First-principles data

## scrutinyite (PbO2)
r²SCAN results
slope of ω(P) for the highest-energy phonon: 7.4 cm-1/GPa
mode Grüneisen parameter γ(ω_max): 1.45
minimum mode Grüneisen parameter γ_min (ω ≥ 50 cm-1): -5.3
B: 122 GPa
experiment: bulk modulus 141 GPa (II)